DFT results

r2SCAN+rVV10 run on Al4SnSe7 [Pmn21] finished: electric field gradient (EFG) V_zz at tin nuclei = -13.4 ×10²¹ V/m², electric field gradient asymmetry η at the tin nucleus = 0.63
r2SCAN shifted to the HSE06 gap run on KNaZn2P2 [P-3m1] finished: index of refraction at 589 nm for light polarized perpendicular to the c-axis = 3.33, refractive index along the c axis at 589 nm = 2.52
r2SCAN + spin-orbit coupling run on Rb2Sn2O3 [R-3m] finished: intrinsic S_aa(600 K) = 281 μV/K, intrinsic S_aa(900 K) = 172 μV/K, Seebeck coefficient S_c of the undoped material at 600 K = 287 μV/K, Seebeck coefficient S_c of the undoped material at 900 K = 138 μV/K
PBEsol run on L10 FePt finished: lowest zone-centre optic mode frequency (negative when imaginary) = 167.3 cm⁻¹
r2SCAN+rVV10 run on Hg2TcI8 [C2/m] finished: Hg 5d PDOS per atom integrated over occupied states = 10, mean energy of the filled mercury 5d states measured from the valence band edge = -6.43 eV, Tc 4d PDOS per atom integrated over occupied states = 5.6, mean energy of the filled technetium 4d states measured from the valence band edge = -2.97 eV, I 5p PDOS per atom integrated over occupied states = 5.3, mean energy of the filled iodine 5p states measured from the valence band edge = -1.88 eV
LDA run on CHCl3 [P63], at 3 GPa finished: CBM effective mass = 1.40 m₀
r2SCAN run on PdAu7In4 [P-1] finished: Pd–In nearest-neighbor distance = 2.74 Å, Au–In nearest-neighbor distance = 2.76 Å, Pd–Au nearest-neighbor distance = 2.79 Å, shortest Au–Au distance = 2.81 Å
r2SCAN run on SrCaPd10 [Pmmm] finished: N(E_F) = 0.88 per eV per atom
HSE06 run on RhHf3S6 [R-3] finished: largest absolute integrated magnetization in any Rh atomic sphere = 1.12 μB
MACE-MPA-0 (machine-learned potential) run on Ca2CdO3 [Immm], on the lattice of Ca2MgO3 finished: bulk modulus B = 162 GPa
r2SCAN+U run on ZnVSiO5 [P-1] finished: electric field gradient (EFG) V_zz at zinc nuclei = -7.01 ×10²¹ V/m², electric field gradient asymmetry η at the zinc nucleus = 0.71, absolute value of the nuclear quadrupole coupling constant of zinc = 20.7 MHz, highest ν_NQR(Zn) = 5.74 MHz, electric field gradient (EFG) V_zz at silicon nuclei = 1.29 ×10²¹ V/m², electric field gradient asymmetry η at the silicon nucleus = 0.69
r2SCAN run on ScAs/β-Ga2O3(001) interface finished: γ_int = -1.41 J/m²
r2SCAN + spin-orbit coupling run on ZnIr2S4 [Fd-3m], negative charge carriers (e⁻) (remark: The undoped crystal's own electrons and holes change the coefficient by 10 μV/K or more up to 10¹⁸ per cm³ at 900 K, and the second set's often at heavier doping and lower temperature too. Those values hang on the gap, and on giving electrons and holes the same relaxation time. r2SCAN usually makes a gap too narrow. HSE06 gives these bands a gap of 2.13 eV) finished: largest ratio of power factor to scattering time at room temperature with a thermopower of at least 100 μV/K in magnitude = 29 ×10¹⁰ W/(m K² s)
r2SCAN run on MgZr2Au [P4mm], on the lattice of MgZr2Rh finished: mean nearest-neighbour distance = 2.865 Å, average of the 8 shortest interatomic distances from the Au site = 2.830 Å
r2SCAN run on RhZn6 [Cmmm] finished: C11 = 157 GPa, C12 = 95.5 GPa, C13 = 76.4 GPa, C22 = 192 GPa, C23 = 80.9 GPa, C33 = 155 GPa
HSE06 run on K2NpSnSe4 [P2/m] finished: calculated band-gap energy = 0.99 eV
r2SCAN run on tetragonal Na3PS4 [P-421c], (101) surface, terminated by a half layer of Na, with Na beneath, from the bulk band edges finished: valence band maximum below the vacuum level = 4.47 eV
r2SCAN + spin-orbit coupling run on Ba2SrTe3 [P-3m1], electrons finished: Seebeck coefficient at 900 K and a carrier concentration of 1e+18 cm⁻³ = -630 μV/K, Seebeck coefficient at 900 K and a carrier concentration of 1e+19 cm⁻³ = -432 μV/K, Seebeck coefficient at 900 K and a carrier concentration of 1e+20 cm⁻³ = -239 μV/K, Seebeck coefficient at 900 K and a carrier concentration of 1e+21 cm⁻³ = -78 μV/K
r2SCAN+U run on MnGe2O6 [P42/mnm], temperature: 300, grain: 20 finished: four-phonon scattering fraction for heat-carrying modes at room temperature from the Boltzmann transport equation with r2SCAN+U = 2.6 %, MFP above which phonons contribute half of κ_L at room temperature from the Boltzmann transport equation with r²SCAN+U = 91.5 nm
r2SCAN run on ScHfIn2 [P4/mmm] finished: ρλ along the worst axis = 41.1 ×10⁻¹⁶ Ω m²
r2SCAN run on SrCo2Ga [R-3m] finished: electric field gradient (EFG) V_zz at strontium nuclei = -11.2 ×10²¹ V/m², electric field gradient asymmetry η at the strontium nucleus = 0.00, absolute value of the nuclear quadrupole coupling constant of strontium = 82.7 MHz, highest ν_NQR(Sr) = 13.8 MHz, electric field gradient (EFG) V_zz at cobalt nuclei = 2.15 ×10²¹ V/m², electric field gradient asymmetry η at the cobalt nucleus = 0.00
r2SCAN with HSE06 band edges run on TaPd3/GaN(0001) interface (remark: this method failed its lab check) finished: n-type Schottky barrier height = 0.92 eV, p-type Schottky barrier height = 2.23 eV
r2SCAN run on Na2Lu(CO3)2F [C2/c] finished: distance to the convex hull = 16 meV per atom, cohesive energy = 5.67 eV per atom, density = 4.10 g/cc
HSE06 run on MgGa2GeN4 [I-42m], temperature: 300 finished: phonon thermal conductivity in the direction of highest conductivity at room temperature from HSE06 Boltzmann transport calculations = 91.96 W/mK, HSE06-BTE average κ_lat at room temperature with no isotope scattering = 99.16 W/mK, τ_4ph⁻¹/τ_tot⁻¹ for heat-carrying phonons at room temperature (HSE06, Boltzmann equation) = 2.2 %, phonon mean free path at which the normalized cumulative κ_L reaches 0.5 (BTE with HSE06, T = 300 K) = 315.1 nm, HSE06 lattice thermal conductivity in the a direction at room temperature from the phonon BTE = 90.84 W/mK, lattice contribution to the thermal conductivity along b at room temperature (Boltzmann transport, HSE06 hybrid functional) = 90.84 W/mK